Al₂SSe₂ in #8
functional: DFT (PBEsol)
remark: without LO-TO splitting
highest zone-center phonon frequency: 424 cm⁻¹

barium strontium fluoride (BaSr₂F₆) in #139, V_F, crystallographic site 4d, (x, y, z) = (0, 0.5, 0.25)
functional: hybrid DFT (HSE06)
remark: further charges may be stable
transition level above valence band (+1/0): 7.21 eV
transition level below conduction band (+1/0): 1.46 eV
transition level above valence band (0/-1): 8.42 eV
transition level below conduction band (0/-1): 0.24 eV

O-terminated diamond(111) contacted by rhodium silicide
functional: DFT (r2SCAN)
interface energy: -4.04 J/m²

Fe6NiP4 in P-6m2
functional: DFT (r2SCAN)
field gradient Vzz (Ni): 3.91 ×10²¹ V/m²
field gradient's asymmetry (Ni): 0.13
quadrupole coupling size (Ni): 15.3 MHz
highest NQR line (Ni): 7.69 MHz